Q: What does r²SCAN give for PdNi<sub>2</sub>Sc (No. 123)?
A: The bare intraband plasma frequency ħω_p is 4.22 eV, the lowest plasmon energy ħω_pl is 11.07 eV, the solar absorptance of an opaque sample is 43 %, the visible light transmittance of a 10 nm film is 13 %, the spectral extent of optical hyperbolicity is 0.00 eV and the average interband dielectric loss factor ε″ over the 800–2500 nm band is 21.